1. TlCoAsCl<sub>6</sub> (space group P312): r²SCAN+U+rVV10 total magnetic moment per atom 0.33 μB per atom
2. Y<sub>4</sub>Al<sub>2</sub>O<sub>9</sub> (yttrium aluminum monoclinic) (space group P2<sub>1</sub>/c), antisite yttrium on the aluminum sublattice (Y<sub>Al</sub>), crystallographic site 4e, x/a = 0.35, y/b = 0.68, z/c = 0.89: r²SCAN with HSE06 band edges PL FWHM (300 K, electron capture, initial charge +1) 0.80 eV
3. YZnPS (space group R-3m), nanosheet, number of layers: 1: rVV10 energy of cleavage 0.34 J/m2
4. KC<sub>3</sub>O<sub>4</sub>N<sub>3</sub> (space group C2/m), oxygen vacancy (V<sub>O</sub>), Wyckoff 8j, x = 0.05, y = 0.16, z = 0.81, at equilibrium with the decomposition phases: r²SCAN with HSE06 band edges (remark: Its formation energy is below zero at every Fermi level, so either the crystal takes up this defect in bulk, or a competing phase that would limit it isn't listed) formation energy at the VBM for charge state +2 0.24 eV, formation energy at the VBM for charge state +1 -0.67 eV, formation energy at the VBM for charge state 0 -0.72 eV